Calculated properties

V5Ge3 (No. 140) by GGA-PBEsol -> theoretical bandgap energy 0.0 eV; vs experimental value: band gap 0 eV (metallic, no gap)
NbCu2 (No. 194) by GGA-PBEsol -> theoretical bandgap energy 0.0 eV
Ca3GaAs3 (No. 62) by HSE -> theoretical bandgap energy 1.0 eV
HfZrCSe (No. 187) by rSCAN -> theoretical bandgap energy 0.0 eV
Y2NiPt4Ge3 (No. 115) by r²SCAN -> theoretical bandgap energy 0.0 eV
ordered MnSe0.2Te0.8 (No. 119), at the lattice parameters of Cd5SeTe4 by GGA-PBEsol (remark: doubtful: the gap is so narrow that the bands may be crossed or inverted) -> theoretical bandgap energy 0.1 eV
ordered Mg0.5Zn0.5S (No. 115) by G0W0 with spin-orbit coupling -> theoretical bandgap energy 4.5 eV
ordered Na0.25Li0.75VO3 (No. 5) by HSE -> theoretical bandgap energy 4.7 eV